La3ONS2 (C2/m, No. 12), vacancy on the sulfur sublattice, 4i site at (0.37, 0, 0.52), under the growth conditions most favorable for the defect; r2SCAN with HSE06 band edges (remark: further charges may be stable); formation energy (charge +2, Fermi level at VBM) -3.34 eV; formation energy (charge +1, Fermi level at VBM) -1.61 eV; formation energy (charge 0, Fermi level at VBM) 1.07 eV
melt-quenched amorphous Al0.37Zr0.32Ge0.31O1.815; r2SCAN+rVV10 (remark: a learned potential made the glass); density 4.272 g/cm^3; Young's modulus 102.174 GPa; mean coordination of the cations 5.090; mean bond distance 1.932 Å; ΔE_form -2.848 eV/atom
ordered Mg0.5Zn0.5SiP2 (I-4, No. 82); r2SCAN with spin–orbit coupling; intrinsic conductivity per unit relaxation time (σ/τ) at T = 900 K 0.00031 ×10¹⁸ per Ω m s
Ti3Pt5 on 3C-SiC(001); r2SCAN with HSE06 band edges (remark: this method failed its lab check); n-type barrier height 0.65 eV; p-type barrier height 1.57 eV
interface between La0.9Sr0.1O1.45 and Si; r2SCAN with hybrid band edges (remark: a learned potential made the glass; this method failed its lab check); valence-band offset (Si minus La0.9Sr0.1O1.45) 2.245 eV
SnIn2O5 (Cmcm, No. 63), antimony-on-tin substitution, in the growth limit that most favours this defect; r2SCAN with HSE06 band edges; formation energy (charge +1, Fermi level at VBM) -2.97 eV
Ga6RhCa2 (C2/m, No. 12); r²SCAN; ε″ (interband, 0.5 eV) 47; ε″ (interband, 0.75 eV) 42; ε″ (interband, 1 eV) 51; ε″ (interband, 1.25 eV) 42; ε″ (interband, 1.5 eV) 31; ε″ (interband, 2 eV) 27
AlNi14Sb (P4/mmm, No. 123); r²SCAN; size of the Sb NMR quadrupolar coupling CQ 30.6 MHz; max. NQR freq. (Sb) 9.19 MHz
Nb2LuK2CsO8 (P-3, No. 147); r²SCAN; magnetization M 0.00 μ_B/atom
Sn2IrSc8 (C2/m, No. 12); r²SCAN; Sn-site Vzz 11.2 ×10²¹ V/m²; ηQ(Sn) 0.29
ordered MnSb0.5As0.5 (P-6m2, No. 187); r²SCAN (remark: metallic, and in good metals electrons carry most of the heat); Pugh ratio (K/G) 1.70; longitudinal sound velocity 3.98 km s⁻¹; transverse speed of sound 2.28 km s⁻¹; vm 2.54 km s⁻¹; Debye temperature TD 280 K; κph,min 0.65 W m-1 K-1
HfAuN (R-3m, No. 166); r²SCAN; density of states at the Fermi level with spin-orbit coupling 0.016 per eV per atom